First-principles data

compound; space group; functional; CIELAB lightness L*; redness (a*); CIE b*; C*ab
orthorhombic LaZn2Ga4; Cmmm; r2SCAN; 87; 2; 2; 3
orthorhombic Ba2Zn3; Cmcm; r2SCAN; 84; 0.00; 19; 19
tetragonal Hf2ZrIr; P4/mmm; r2SCAN; 81; 0.00; 6; 6
cubic In3S4; Fd-3m; r2SCAN; 46; -6; -12; 13
monoclinic In5Ga2Sn4; P2/m; r2SCAN; 95; 0.00; 0.00; 0.00
cubic CaLaInAl; F-43m; r2SCAN; 86; -4; -1; 4
CaRhBi; Pnma; r2SCAN; 66; 2; -3; 4
tetragonal SrCa2Cu2; P4/mbm; r2SCAN; 83; 1; 7; 8